rVV10 predicts that C6H8As2 (space group P21/c) (at 4 GPa) has a hole mass (harmonic mean over directions) of 0.353 m_e.
r²SCAN gives Cs4PaO5 (space group I4) (remark: the magnetic order is undecided) a largest atomic moment of 0.18 μB, a magnetisation of 0.05 T and a lead of parallel spins over the best other order of 0.0 meV per magnetic atom.
r2SCAN with HSE06 band edges gives Ba vacancy in Ba3(AsO4)2 (space group R-3m) (site 6c at 0 0 0.21) a unpaired electrons (charge +1) of 1, a unpaired electrons (charge 0) of 0.00, a unpaired electrons (charge -1) of 1 and a unpaired electrons (charge -2) of 0.00.
r²SCAN predicts that RhSc2As2 (space group P63/mmc) has a formation energy of -1.26 eV per atom.
r2SCAN+rVV10 gives SnBa2Te3 (space group C2/c) a shear modulus of 15.4 GPa, a Young's modulus of 39.7 GPa, a Poisson ratio of 0.29, a density of 5.35 g/cm³, a hydrostatic bulk modulus of 31.4 GPa and a universal anisotropy index of 4.0.
HSE predicts that CeRb4O4 (space group P-1) has a theoretical least direct gap of 3.36 eV and a theoretical band gap with spin-orbit coupling of 3.31 eV.
r2SCAN+rVV10 gives SnFeSe3 (space group C222) a largest atomic moment of 3.23 μB, a magnetisation of 0.00 T and a lead of parallel spins over the best other order of -196 meV per magnetic atom.
r²SCAN gives Sc6Zn2CO (space group Fm-3m) a mean Bader charge (Sc) of 1.46 e, a mean Bader charge (Zn) of -2.39 e, a mean Bader charge (C) of -2.39 e and a mean Bader charge (O) of -1.57 e.
r2SCAN+rVV10 predicts that C21H36O8 (space group P1) has a hole mass (at 5° from b) of 31 m_e.
r²SCAN predicts that the (111) facet of Ga3Mn (space group P42/mnm) (2 Ga termination above Mn and, on the other side, Ga termination above 2 Ga) has a mean surface energy of 1.06 J/m² and a mean tensile surface stress averaged over directions of 0.4 N/m.
HSE predicts that W15Sc16PdN48 (space group P1) has a theoretical band gap of 1.56 eV.
a hydrogen-like model (on r2SCAN+rVV10's band mass) gives substitutional Ta on the Mo site (Ta_Mo) in ordered W0.75Mo0.25Se2 (space group P-6m2) (remark: a hydrogen-like estimate) a defect's acceptor level, above the valence-band top of 0.10 eV and a defect's deepest level, from the nearer band edge of 0.10 eV.
r2SCAN, for the best-conducting or the mean polarisation predicts that PrNi2Bi2 (space group P4/nmm) (remark: above a zero of ε1 at 2.55 eV that is too damped to count) has an energy of the lowest plasmon for the best-conducting or the mean polarisation of 13.90 eV.
r2SCAN+rVV10 predicts that tetragonal copper dialuminide (101) on top of FeB-type titanium monoboride (101) has a work of separation of 4.21 J/m², a shortest distance across of 2.18 Å and a contact potential of 1.42 eV.
r2SCAN+rVV10 gives In2BiSe4 (space group Imma) a permittivity at 633 nm (ε1) of 11 and a permittivity at 633 nm (ε2) of 3.5.
r2SCAN+rVV10 gives CoTlTe2 (space group P-3m1) a shear modulus of 26 GPa and a Young's modulus of 68 GPa.
PBEsol+DMFT at 600 K with a fixed double counting, paramagnetic gives Pd2Ni (space group I4/mmm) (double counting: fixed, kelvin: 600) a paramagnet's gap by DMFT of 0.0 eV, a mass enhancement by DMFT of 1.90, an electronic heat capacity coefficient γ by DMFT, per formula unit of 34.1 mJ/(mol K²), a paramagnet's largest lasting local moment along one axis by DMFT of 0.60 μB and a largest instantaneous local moment along one axis by DMFT of 1.08 μB.
r2SCAN+rVV10 predicts that P4bm Ba2TiSi2O8(110) on Pmc21 ScAlN2(100) [wurtzite (11-20)] has a work of separation of 1.69 J/m², a shortest distance across of 1.85 Å and an interface dipole of 1.84 eV.
r2SCAN+rVV10 gives BaCu3Te3 (space group P63/m) a colour CIELAB (L*) of 56, a colour CIELAB (a*) of -4, a colour CIELAB (b*) of -10 and a colour CIELAB (C*) of 11.
r2SCAN+rVV10 predicts that NaGeN (space group P63mc) has an exfoliation energy of 168.8 meV/Å².
r²SCAN predicts that Al4RhNiSc2 (space group Amm2) has a mean Bader charge (Sc) of 1.55 e, a mean Bader charge (Ni) of -3.20 e, a mean Bader charge (Rh) of -3.81 e and a mean Bader charge (Al) of 0.98 e.
r²SCAN predicts that PtNi (space group P-1) has a nearest neighbours (Ni–Pt) of 2.55 Å and a nearest neighbours (Ni–Ni) of 2.61 Å.
r²SCAN predicts that Sc5Hf2Zr4 (space group C2/m) has a resistivity times mean free path along worst axis of 22.1 ×10⁻¹⁶ Ω m².
r²SCAN predicts that Hf2CuO5 (space group Pc) has a volume of 12.0 Å³ per atom.